We ran r2SCAN+rVV10 on tetragonal YbAgSb2 (P4/nmm) and found that its cell volume is 191.1 Å³, its number of atoms in the cell is 8 and its volume per atom is 23.89 Å³.
When monoclinic LiAgGaF5 (C2/c) is calculated with r2SCAN meta-GGA, the cell volume (Z = 4) is 403.2 Å³.
When tetragonal TiTaNiSi5 (P4/mmm) is calculated with GGA-PBEsol, the cell volume is 107.7 Å³ and the number of formula units Z is 1.
When tetragonal AgHg2AlS4 (I-4) is calculated with r2SCAN+rVV10, the cell volume is 370.7 Å³, the number of formula units Z is 2 and the volume per atom is 23.17 Å³.
We ran BEEF-vdW on cubic Ta (Im-3m) and found that its cell volume is 36.72 Å³ and its number of atoms in the cell is 2.
When monoclinic ScTi3Co4Ni4 (Cm) is calculated with GGA-PBEsol, the cell volume (24 atoms) is 292.4 Å³.
When orthorhombic Ca5V3O12 (Pnma) is calculated with r2SCAN meta-GGA, the cell volume (Z = 4) is 1123 Å³.
We ran GFN1-xTB (tight binding) on rhombohedral HfSi4C5 (R3m) and found that its cell volume (hexagonal axes) is 368.3 Å³ and its number of formula units Z is 3.
When orthorhombic VW3 (Immm) is calculated with r2SCAN meta-GGA, the cell volume is 121.7 Å³, the number of atoms in the cell is 8 and the volume per atom is 15.22 Å³.
We ran GGA-PBEsol on trigonal LaAuSeSO8 (P3m1) and found that its cell volume is 189.4 Å³ and its number of formula units Z is 1.
When monoclinic HBiSe2O6 (Cc) is calculated with PET-MAD-S 1.6+D3(BJ) (machine-learned potential), the cell volume (40 atoms) is 582.5 Å³.
When rock-salt NbC (Fm-3m) is calculated with r2SCAN meta-GGA, the cell volume (8 atoms) is 90.02 Å³.
When orthorhombic WCrB (Pmma) is calculated with r2SCAN meta-GGA, the cell volume is 192.6 Å³ and the number of formula units Z is 6.
When monoclinic KNaSr2Ti2Ta2N8 (Pm) is calculated with r2SCAN meta-GGA, the cell volume is 244.5 Å³ and the number of atoms in the cell is 16.
We ran r2SCAN meta-GGA on monoclinic LaZnB5O10 (P2_1/c) and found that its cell volume (68 atoms) is 636.5 Å³.
We ran r2SCAN meta-GGA on TaMnPt2 (I4/mmm) and found that its cell volume is 121.9 Å³ and its number of formula units Z is 2.
We ran GGA-PBEsol on Li2SnN2 (P-3m1) and found that its cell volume (Z = 1) is 50.18 Å³.
When orthorhombic TaMoN2 (Pmm2) is calculated with GGA-PBE, the cell volume is 42.20 Å³ and the number of formula units Z is 1.
When tetragonal Rh4PdGa5 (P4/mmm) is calculated with GGA-PBEsol, the cell volume is 137.3 Å³, the number of atoms in the cell is 10 and the volume per atom is 13.73 Å³.
When rhombohedral WMoC (R3m) is calculated with PET-OMat-S (machine-learned potential), the cell volume (hexagonal axes) is 112.4 Å³ and the number of atoms in the cell is 9.
We ran r2SCAN meta-GGA on cubic In2V2O7 (Fd-3m) and found that its cell volume is 953.0 Å³ and its number of atoms in the cell is 88.
When cubic TiMo15 (Pm-3m) is calculated with r2SCAN+SOC, the cell volume is 249.7 Å³ and the number of formula units Z is 1.
We ran r2SCAN meta-GGA on orthorhombic CsKP3 (Fmmm) and found that its cell volume (Z = 8) is 1308 Å³ and its volume per atom is 32.69 Å³.
When cubic HoRh2 (Fd-3m) is calculated with r2SCAN meta-GGA, the cell volume (24 atoms) is 415.2 Å³.